Compound; Space group; Functional; Result
Cs₃TlCl₆; No. 14; r2SCAN+rVV10; "effective hole mass parallel to b 3.9 m₀; hole effective mass along [100] 4.9 m₀; mh* (⊥ ab plane) 46 m₀"
Li₄SmY₃Te₈; No. 166; r2SCAN+rVV10; "hole effective mass mh* in the (001) plane 1.2 m₀; effective hole mass along the crystallographic c axis 0.28 m₀"
Ho₃Si₃O₁₀F; No. 14; r2SCAN; "effective hole mass parallel to b 2.9 m₀; hole effective mass along a direction 11° from [101̄] 21 m₀"
LiUIBr₄; No. 12; r2SCAN+U; effective hole mass along the crystallographic c axis 2.9 m₀
PbMn(SO₄)₂; No. 96; r2SCAN+U; effective hole mass along the crystallographic c axis 1.6 m₀
C₁₃H₁₄BrNO₃S; No. 2; r2SCAN+rVV10; "mh* (29° from b*) 3.1 m₀; hole effective mass along a direction 6° from [111̄] 6.6 m₀; hole effective mass mh* at 17° from the (100) normal 49 m₀"
C₁₉H₁₀BrCl₃O; No. 2; r2SCAN+rVV10; "hole effective mass along a direction 14° from [110] 2.1 m₀; hole effective mass mh* at 22° from the (100) normal 3.6 m₀"
BaAg₂ZrBr₈; No. 2; r2SCAN+rVV10; "hole effective mass at 5 degrees from the crystallographic c direction 2.0 m₀; mh* (8° from b*) 3.8 m₀; hole effective mass mh* at 9° from [100] 17 m₀"
Mg₉Ge₅; No. 148; r2SCAN; "hole effective mass mh* in the (001) plane 1.0 m₀; effective hole mass along the crystallographic c axis 0.092 m₀"
KAuNpTe₃; No. 63; r2SCAN+rVV10; "hole effective mass along [100] 0.46 m₀; effective hole mass along the crystallographic c axis 2.5 m₀"
MgZnO₂; No. 156; r2SCAN; "hole effective mass mh* in the (001) plane 1.3 m₀; effective hole mass along the crystallographic c axis 23 m₀"
K2SrCd2Se4; C2/m; r2SCAN+rVV10; "effective hole mass along the crystallographic c axis 0.37 m₀; effective hole mass parallel to b 3.1 m₀; hole effective mass perpendicular to the bc plane 33 m₀"
Sr₃Fe₂N₄; No. 52; r2SCAN; "effective hole mass parallel to b 1.7 m₀; effective hole mass along the crystallographic c axis 2.8 m₀; hole effective mass along [100] 3.2 m₀"
KNiRuBr₆; No. 149; r2SCAN+U+rVV10; "hole effective mass mh* in the (001) plane 8.0 m₀; effective hole mass along the crystallographic c axis 13 m₀"
MgCoP2O7; P-1; r2SCAN+U; "mh* (6° from b*) 6.8 m₀; [101] hole mass 32 m₀"
AlRhSe₃; No. 62; r2SCAN; "effective hole mass parallel to b 1.4 m₀; hole effective mass along [100] 1.8 m₀; effective hole mass along the crystallographic c axis 1.9 m₀"
LaCuMgSe₃; No. 11; r2SCAN; "effective hole mass parallel to b 0.46 m₀; hole effective mass mh* at 3° from [100] 3.7 m₀"
RbHg₂AlSe₄; No. 23; r2SCAN+rVV10; "effective hole mass along the crystallographic c axis 1.3 m₀; effective hole mass parallel to b 1.4 m₀; hole effective mass along [100] 1.8 m₀"
C₆H₅Ag₂BrO₅S; No. 14; r2SCAN+rVV10; "effective hole mass along the crystallographic c axis 1.2 m₀; effective hole mass parallel to b 3.5 m₀"
NaAgAl₂Te₄; No. 82; r2SCAN+rVV10; "hole effective mass mh* in the (001) plane 1.2 m₀; effective hole mass along the crystallographic c axis 0.73 m₀"
CdBeS₂; No. 33; r2SCAN; "hole effective mass along [100] 0.68 m₀; effective hole mass parallel to b 1.2 m₀; effective hole mass along the crystallographic c axis 1.8 m₀"
BaGd₂Se₄; No. 62; r2SCAN+rVV10; "hole effective mass along [100] 0.41 m₀; effective hole mass along the crystallographic c axis 1.8 m₀; effective hole mass parallel to b 2.1 m₀"
NaBa4Al2B8O18Br3; P42nm; r2SCAN; effective hole mass along the crystallographic c axis 0.32 m₀
C14H15N3O4; P-1; r2SCAN+rVV10; "mh* (2° from b) 0.73 m₀; hole effective mass at 10 degrees from the crystallographic c direction 25 m₀"